DFT results

Within DFT-r2SCAN, Ga1 In5 Sn1 [Pbcm] is found to have a total spin moment of 0.00 μB/formula unit.

Bi1 Cu1 Pb3 Sn1 Te6 [P6$_3$] was studied in DFT-r2SCAN, where its total spin moment equals 0.00 μB/formula unit.

Within HSE03, CrAsO4 [I-4] (remark: another spin order may be lower) is found to have a total spin moment of 3.0 μB/formula unit.

Within DFT-r2SCAN, Ba2 Li1 O6 Pt1 [Fm$\bar{3}$m] is found to have a total spin moment of 0.00 μB/formula unit.

Within PBE0, C4 Mo4 Zr1 [C2/m] is found to have a total spin moment of 0.00 μB/formula unit.

CsMnS2 [C2/m] was studied in r²SCAN+rVV10, where its total spin moment equals 0.00 μB/formula unit.

Cu1 F3 Tl1 [I4/mcm] was studied in DFT-r2SCAN, where its total spin moment equals 0.00 μB/formula unit.

2H delafossite copper gallium oxide was studied in r²SCAN+U, where its total spin moment equals 0.00 μB/formula unit.

Al2 Ir1 O6 [P4$_2$/mnm] was studied in r²SCAN+rVV10, where its total spin moment equals 0.00 μB/formula unit.

Sr2ZnAl [Amm2] was studied in DFT-r2SCAN, where its total spin moment equals 0.00 μB/formula unit.

Within DFT-r2SCAN, Re1 Si4 V1 [Cmmm] is found to have a total spin moment of 0.00 μB/formula unit.

Within DFT-r2SCAN, rocksalt barium selenide [Fm$\bar{3}$m] is found to have a total spin moment of 0.00 μB/formula unit.